crystal	symmetry	system	functional	result
Sc3Zr2TaN6	C2/m	-	HSE06	computed band gap with SOC 0.00 eV
Pd$_{3}$PtPb$_{4}$	Pm	-	GGA-PBEsol	bulk modulus B 97 GPa
K$_{4}$Tl$_{4}$Al$_{6}$Si$_{6}$O$_{24}$ClF	P23	-	r²SCAN	volume per atom 17 Å^3/atom
Be$_{3}$CdHg$_{3}$S$_{7}$	R3m	uniaxially strained by +0.5% along [0001]	HSE06	computed minimum direct energy gap 1.164 eV